With r2SCAN+rVV10, we obtain for PdPuI$_6$ in C2/m an E$_{form}$ of -0.7 eV per atom.

Calculations on a random alloy of Ti3.667Nb1.333Te4 in I4/m with r²SCAN yield an E$_{form}$ of -0.7 eV per atom.